At the MACE-MPA-0 (machine-learned potential) level, CdO (Fm-3m, cubic) (uniaxial [001] strain of -4.5%) shows an energy relative to the unstrained cell of 11.77 meV/atom and a uniaxial stress, positive in tension of -6.463 GPa. According to r²SCAN, MgAg2SiSe4 (I-42m) (-1.5% uniaxial strain along [001]) has an energy relative to the unstrained cell of 0.561 meV/atom and a uniaxial stress, positive in tension of -0.474 GPa. At the SevenNet-0 (machine-learned potential) level, L12 TiIr3 (Pm-3m, cubic) (biaxial ε_∥ = -1%, (001) plane) shows an energy relative to the unstrained cell of 2.230 meV/atom and a mean in-plane stress, positive in tension of -2.504 GPa. According to PET-OMAD-S (machine-learned potential), WPt4 (I4/m, tetragonal) ((110) in-plane biaxial strain of +2.4%, no out-of-plane cell relaxation) has an energy relative to the unstrained cell of 31.05 meV/atom and a mean in-plane stress, positive in tension of 13.22 GPa. According to rev-vdW-DF2, AlBN2 (Pm, monoclinic) ((100) in-plane biaxial strain of +1.5%, no out-of-plane cell relaxation) has an energy relative to the unstrained cell of 6.785 meV/atom and a mean in-plane stress, positive in tension of 7.475 GPa. At the GAM level, Bi2TeO6 (Cmce) (-3% biaxial strain in the (100) plane, other dimensions held) shows an energy relative to the unstrained cell of 23.48 meV/atom and a mean in-plane stress, positive in tension of -8.857 GPa.